Calculated properties

| Formula | Symmetry | Functional | Drude plasma frequency [eV] | Square root of the mean-square Fermi velocity [×10⁵ m/s] | ρ0λ product [×10⁻¹⁶ Ω m²] | Smallest intraband plasma frequency [eV] | Largest principal plasma frequency [eV] | Electrical resistivity times electron mean free path (ρ·λ) for transport along the best axis [×10⁻¹⁶ Ω m²] |
|---|---|---|---|---|---|---|---|---|
| Mg₄Cu₃Au | P4/mmm | r2SCAN | 8.01 | 11.8 | 9.30 | 7.80 | 8.11 | 9.16 |
| TaVCoPt | Pmmm | r2SCAN | 3.93 | 3.99 | 13.7 | 3.61 | 4.23 | 11.1 |